Computed values

Q: What does SevenNet-0 (machine-learned potential) give for MnNi6In in P4/mmm?
A: The unit cell volume (8 atoms) is 95.84 Å³ and the volume per atom is 11.98 Å³.